orthorhombic PbCd3SeTe3 (space group Pmm2) was studied in DFT-PBEsol, where its cell volume V equals 282.6 Å³ and its number of atoms in the cell equals 8.
trigonal NbMoN2 (space group P-31m) was studied in DFT-HSE06, where its cell volume V equals 122.1 Å³ and its number of atoms in the cell equals 12.
YOs3Si2 (space group P6/mmm) was studied in DFT-r2SCAN, where its cell volume V (Z = 1) equals 97.02 Å³.
W (space group Im-3m) was studied in optB86b-vdW, where its cell volume V equals 31.61 Å³ and its number of atoms in the cell equals 2.